According to r2SCAN meta-GGA, kesterite silver zinc tin sulfide (at T = 300 K) has a lattice thermal conductivity (a) of 0.84 W/(m K), a lattice thermal conductivity (b) of 0.84 W/(m K) and a lattice thermal conductivity (c) of 0.77 W/(m K).
According to r2SCAN+rVV10, I4/mmm ZrH2(101) on P42/mnm ZnF2(101) (remark: this method failed a lab check: work of separation) has a work of separation of 1.22 J/m².